Calculated properties

Crystal, Method, Work of separation [J/m2], Smallest cross-interface atomic separation [Å], Dipole-induced potential shift at the interface [eV]
cubic RbBr(100) deposited on cubic spinel ZnAl2S4(100), r²SCAN+rVV10, 0.285, 2.71, -1.42